DFT-r2SCAN run on orthorhombic LaPtZn₂Al (No. 44) finished: unscreened Drude plasma energy = 5.30 eV, minimum unscreened ħω_p over polarizations = 4.29 eV, lowest plasmon energy = 13.39 eV, localized surface plasmon resonance quality factor −ε_1/ε_2 at 633 nm = 0.68, opaque-surface solar absorptance α_sol = 33 %, daylight transmittance of a 10 nm film = 33 %
r2SCAN+rVV10 run on triclinic La₆CoBr₁₀ (No. 2) finished: net magnetization = 0.00 μ_B/atom
r2SCAN with HSE06 band edges run on monoclinic BaZn₂(PO₄)₂ (No. 14), point defect Mn_Zn, on the 4e position, fractional coordinates 0.43, 0.07, 0.71 finished: no. of unpaired electrons for defect charge +2 = 3, no. of unpaired electrons for defect charge +1 = 4, no. of unpaired electrons for defect charge 0 = 5
HSE06+SOC run on Ba2ZnSb2 (Ibam) finished: intrinsic thermopower at 300 K with a scattering rate proportional to the density of states = 455 uV/K, intrinsic thermopower at 600 K with a scattering rate proportional to the density of states = 236 uV/K, intrinsic thermopower at 900 K with a scattering rate proportional to the density of states = 138 uV/K
DFT-r2SCAN run on monoclinic Ca₃Zn₄Ga₂ (No. 12) finished: Drude plasma energy ħΩ_p = 3.90 eV, √⟨v_F²⟩ = 5.28 ×10⁵ m/s, ρλ = 18.6 ×10⁻¹⁶ Ω m², minimum plasma energy ħω_p = 3.15 eV, ħω_p (max) = 4.60 eV, product of resistivity and electron mean free path along the most favourable axis = 14.9 ×10⁻¹⁶ Ω m²
r2SCAN+U+rVV10 run on trigonal CsSnVBr₆ (No. 149) finished: net magnetization = 0.00 μ_B/atom
r2SCAN+rVV10 with HSE06 band edges run on CsF(100) [Fm3̄m]/PbSe(100) [Fm3̄m] interface finished: valence band offset of CsF with respect to PbSe = -4.03 eV, conduction band offset of CsF with respect to PbSe = 3.01 eV
DFT-r2SCAN run on tetragonal Y₂AuO₂ (No. 139) finished: average net Bader charge per Y atom = 2.08 e, average net Bader charge per Au atom = -1.33 e, average net Bader charge per O atom = -1.42 e
DFT-r2SCAN run on monoclinic Ca₈PdAu₂ (No. 12) finished: DOS at E_F = 0.86 per eV per atom
r2SCAN shifted to the HSE06 gap run on orthorhombic Rb₂O₂ (No. 71) finished: refractive index for 589 nm light polarised parallel to the a-axis = 1.61, RI at 589 nm (along b) = 1.71, refractive index along the c axis at 589 nm = 1.58
r2SCAN+rVV10 run on tetragonal CsNa₂Pb₂Br₇ (No. 139) finished: centre of gravity of the occupied Br 4p states with respect to the top of the valence band = -2.24 eV
DFT-r2SCAN run on Sc2Co2Si (Immm) finished: reflectivity at 450 nm = 50 %, reflectivity at 550 nm = 53 %, reflectivity at 633 nm = 52 %, reflectivity at 650 nm = 52 %
r2SCAN+SOC run on tetragonal YCuOSe (No. 129), CB electrons finished: S (900 K, doping 1e+18 cm⁻³) = -502 uV/K, S (900 K, doping 1e+19 cm⁻³) = -308 uV/K, S (900 K, doping 1e+20 cm⁻³) = -153 uV/K, S (900 K, doping 1e+21 cm⁻³) = -125 uV/K
DFT-r2SCAN run on LaYSc3 (C2/m) finished: Y atomic magnetic moment μ(Y) = 0.09 μ_B
DFT-HSE06 run on orthorhombic LaCo₂BC (No. 63) finished: calculated energy gap = 0.00 eV
DFT-r2SCAN run on monoclinic RbLiNd₂Mo₄O₁₆ (No. 15) finished: density ρ = 5.00 g/cm3